CaPdIn2 [Cmcm, No. 63] / r²SCAN / average vibrational frequency of the calcium atoms 150 1/cm / average vibrational frequency of the palladium atoms 113 1/cm / average vibrational frequency of the indium atoms 105 1/cm
In3VO6 [R-3, No. 148] / r2SCAN+U and PBEsol+U / highest LO frequency of the IR-active modes 636 1/cm
PtCu2Au3 [C2/m, No. 12] / r²SCAN / D(EF) 0.30 per eV per atom
ordered W0.5Mo0.5Se1.5S0.5 [P-6m2, No. 187] / r2SCAN+SOC (remark: The undoped crystal's own electrons and holes change the coefficient by 10 μV/K or more up to 10¹⁸ per cm³ at 600 K and up to 10¹⁹ at 900 K, and the second set's often at heavier doping and lower temperature too. Those values, of which some even have their sign reversed, hang on the gap, and on giving electrons and holes the same relaxation time. r2SCAN usually makes a gap too narrow. HSE06 gives these bands a gap of 0.79 eV) / intrinsic thermopower at room temperature -218 uV/K / intrinsic thermopower at 600 K -162 uV/K / intrinsic thermopower at 900 K -122 uV/K
Ca3La6B2CSn3 [C2/m] / r²SCAN / density of states within about 0.4 eV of the Fermi energy 0.448 states/eV per atom / excess enthalpy over a mechanical mixture of P4/mmm CaLa2CSn and P4/mmm CaLa2BSn 4.199 meV per atom
Cs2CuNbSe4 [Fddd] / r2SCAN+rVV10 / energy above the convex hull 0.0 meV per atom / cohesive energy of the solid 4.07 eV/atom / crystal density 4.65 g/cc
MgLa3Al2 [P4/mmm, No. 123] / r²SCAN / lattice parameter a 3.798 Å / length of lattice vector c 12.06 Å / crystal density 4.726 g/cc / nearest-neighbor distance averaged over all atoms 3.308 Å / min. internuclear distance 3.260 Å
Ba5Ga5Sn [P-6m2, No. 187] / r²SCAN / formation energy from the elements -0.60 eV/atom
YFe2Ga2C [P4/mmm, No. 123], (001)-plane biaxial strain: -3% / PET-OMat-S (machine-learned potential) / volume per atom 13.2 Å³/atom
La5Ga2Bi2 [Cmce, No. 64] / r2SCAN+rVV10 / total spin moment M_spin with spin–orbit coupling (SOC) 1.09 μB per formula unit
Cu4NiCd [P4/mmm] / MACE-MPA-0 (machine-learned potential) (remark: doubtful: it relaxed to a cell whose proportions differ from the given one's by over 8%) / polycrystalline shear modulus in the Voigt-Reuss-Hill approximation 28.87 GPa / Hill-averaged Young's modulus 79.98 GPa / C11 120.0 GPa / C12 116.2 GPa / C13 107.8 GPa / C33 144.9 GPa
NaH2N [P-42_1m, No. 113], (001)-plane biaxial strain: -1% / HSE06+BSE / binding energy Eb of the lowest-energy direct exciton 0.875 eV / photon energy of the first optically allowed exciton resonance 3.210 eV / index of refraction at 589 nm (excitons included) 1.848
La7Mg [Fm-3m] / r²SCAN / absorption cross section per unit volume of a small sphere in water from 400 to 700 nm 13 μm²/μm³ / absorption cross section per unit volume of a small sphere in water from 700 to 1350 nm 2.8 μm²/μm³
PtAu8(001) surface [I4/mmm, No. 139], 8.1 Å thick film / MACE-MPA-0 (machine-learned potential) / surface energy 0.98 J m⁻²
ordered ZnSe0.75Te0.25 [Cm, No. 8] / GGA-PBEsol / volume per atom 23.7 Å³/atom
Cu2HgGeSe2S2 [C2, No. 5] / HSE / volume per atom 21.8 Å³/atom
Mg4Co2In5 [P2/m, No. 10] / r²SCAN (remark: metallic, and in good metals electrons carry most of the heat) / Pugh's ratio B/G 2.32 / longitudinal elastic wave velocity (vl) 3.85 km s⁻¹ / transverse sound velocity 2.01 km s⁻¹ / mean sound velocity vm 2.25 km s⁻¹ / Debye temperature TD 246 K / minimum lattice thermal conductivity 0.59 W/(m K)
InIrSe3 [R-3, No. 148], p-type carriers / r2SCAN+SOC (remark: The undoped crystal's own electrons and holes change the coefficient by 10 μV/K or more up to 10¹⁸ per cm³ at 300 K, up to 10²⁰ at 600 K and up to 10²⁰ at 900 K, and the second set's often at heavier doping and lower temperature too. Those values, of which some even have their sign reversed, hang on the gap, and on giving electrons and holes the same relaxation time. r2SCAN usually makes a gap too narrow. HSE06 gives these bands a gap of 0.73 eV) / maximum S²σ/τ at room temperature 28 ×10¹⁰ W/(m K² s) / maximum S²σ/τ at 600 K 37 ×10¹⁰ W/(m K² s) / maximum S²σ/τ at 900 K 36 ×10¹⁰ W/(m K² s)
Mg3VO4 [P2/c, No. 13], 600 K / r2SCAN+U / a-axis κph within one 100 nm crystallite 8.0 W/(m K) / κL along b in a single 100 nm grain 7.5 W/(m K) / intragranular κ_lat along the c axis (grain size 100 nm) 8.4 W/(m K)
TiCo4Au [F-43m, No. 216] / r²SCAN / logarithmic volume derivative of the magnetic moment 0.95
strontium zinc oxide [P3_121, No. 152], p-type carriers / r2SCAN+SOC / Seebeck coefficient S at room temperature and doping concentration 1e+18 cm⁻³ 725 uV/K / Seebeck coefficient S at room temperature and doping concentration 1e+19 cm⁻³ 528 uV/K / Seebeck coefficient S at room temperature and doping concentration 1e+20 cm⁻³ 334 uV/K / Seebeck coefficient S at room temperature and doping concentration 1e+21 cm⁻³ 162 uV/K
Sr2Mg3Cu2 [C2/m, No. 12] / r²SCAN / 3d orbital population per Cu atom (occupied states) 9.9 / mean energy of the filled copper 3d states measured from the Fermi level -2.94 eV
FeInZrS3 [Cmcm, No. 63] / r²SCAN / magnetic moment per atom 0.50 μB/atom
CaCo3Pd4O12 [Im-3, No. 204] / r2SCAN+U / electric field gradient asymmetry η at the oxygen nucleus 0.67 / magnitude of e²qQ/h at the O site 8.62 MHz / max. NQR freq. (O) 2.41 MHz